When KTa2Cl11 in P-1, no. 2 is calculated with r²SCAN+rVV10, the volume of the unit cell is 745.1 Å³ and the number of atoms in the cell is 28. We ran PET-OMAD-S (machine-learned potential) on CaTiN2 in I41/amd and found that its volume of the unit cell is 183.6 Å³ and its number of atoms in the cell is 16. When Sr2FeAuS4 in Pmc21, no. 26 is calculated with r²SCAN, the volume of the unit cell is 1651 Å³ and the number of formula units Z is 8. We ran r²SCAN on MgMnCo2 in P4/mmm and found that its volume of the unit cell (Z = 1) is 49.98 Å³ and its volume per atom is 12.50 Å³. When MoAl2SbO8 in Cmmm, no. 65 is calculated with PET-OMat-S (machine-learned potential) (remark: not the ground state), the volume of the unit cell (Z = 2) is 250.6 Å³. When aluminum orthoniobate (AlNbO4) in P-4m2, no. 115 is calculated with LAK, the volume of the unit cell is 60.38 Å³ and the number of atoms in the cell is 6. When La2Ag3Al in Fmmm, no. 69 is calculated with r²SCAN, the volume of the unit cell is 1176 Å³ and the number of formula units Z is 8. When Tb3P2S in Immm is calculated with r²SCAN, the volume of the unit cell is 270.1 Å³ and the number of formula units Z is 2. We ran MEAM (force field) on CoFe3Ni8 in Fmmm, no. 69 and found that its volume of the unit cell (48 atoms) is 539.9 Å³. When Pd25Ge9 in P-3, no. 147 is calculated with r²SCAN+rVV10, the volume of the unit cell is 499.1 Å³ and the number of atoms in the cell is 34. When ScBN2 in Pna21, no. 33 is calculated with PET-OMAD-S (machine-learned potential), the volume of the unit cell is 144.3 Å³ and the number of atoms in the cell is 16. When palladium monosilicide (PdSi) in Fm-3m, no. 225 is calculated with PBE, the volume of the unit cell is 129.7 Å³ and the number of formula units Z is 4.